First-principles data

With evGW0@PBEsol, we obtain for LiAgHgSiSe3Te (space group No. 1) a calculated smallest valence-to-conduction band gap at the same k-point of 1.441 eV.
With HSE, we obtain for LiCr4Rh(CO)20(C2HNF2)3(CN)F2 (space group No. 1) a calculated VBM–CBM gap of 1.93 eV.
With LDA, we obtain for Hf2Ru (space group No. 123) (remark: doubtful: it includes the strain energy of another functional's geometry) a formation energy of -0.49 eV atom⁻¹.
Calculations on the ZnO(10-10)/RbAlF4(001) interface, lattice match 2 with r2SCAN+rVV10 with HSE06 band edges yield a valence band offset (ZnO relative to RbAlF4) of 1.17 eV and a conduction band offset (ZnO relative to RbAlF4) of -5.97 eV.
With r2SCAN+rVV10 shifted to the HSE06 gap, we obtain for Na7In3Se8 (space group No. 2) a long-wavelength refractive index of 2.26, an optical dielectric constant of 5.11, a n(589 nm) of 2.49, a Δn (long-wavelength limit) of 0.069, a birefringence (λ = 589 nm) of 0.102 and a threshold energy for direct absorption of 1 per micrometer of 2.24 eV.
With r²SCAN, we obtain for BaZnSn (space group No. 187) a width of the hyperbolic frequency range of 0.00 eV and an average interband ε₂ between 800 and 2500 nm of 15.
Calculations on PdPtAgIn (space group F-43m) with r²SCAN yield a Pd 4d orbital occupancy per atom of 9.4, a centroid of the occupied Pd 4d PDOS (EF = 0) of -2.77 eV, a Pt 5d orbital occupancy per atom of 9.2, a centroid of the occupied Pt 5d PDOS (EF = 0) of -2.98 eV, an Ag 4d orbital occupancy per atom of 9.8 and a centroid of the occupied Ag 4d PDOS (EF = 0) of -4.71 eV.
With HSE, we obtain for the complex formed by niobium substituting for tin and indium substituting for tin in cassiterite (SnO2) a charge-state transition level (1+/0) referenced to the VBM of 0.23 eV and a charge-state transition level (1+/0) under the CBM of 2.61 eV.